Computed values

Crystal	Symmetry	Theory	Result
BaYNO	Pca21	r2SCAN	volume of the conventional unit cell (Z = 4) 335.8 Å³; volume per atom 20.99 Å³
La2SnTe3	Pccm	HSEsol	unit-cell volume (Z = 2) 365.2 Å³
In3GaP2As2	P-4m2	PBE+D3	volume of the conventional unit cell 418.1 Å³; number of formula units Z 2; volume per atom 26.13 Å³
TiTa6W	R3m, No. 160	r2SCAN+rVV10	volume of the conventional unit cell (hexagonal axes, 24 atoms) 417.6 Å³
rock salt YSb	-	optB86b-vdW	cell volume (Z = 4) 233.0 Å³; volume per atom 29.13 Å³
MgAu2ZnIn	P3m1, No. 156	PET-MAD-S 1.6 (machine-learned potential)	unit cell volume 97.82 Å³; number of atoms in the cell 5
EuCdGeS4	Ama2	vdW-DF3-opt2	conventional cell volume (28 atoms) 651.0 Å³; volume per atom 23.25 Å³
InGa4P4Sb	Imm2, No. 44	GFN1-xTB (tight binding)	volume of the conventional unit cell 479.2 Å³; number of atoms in the cell 20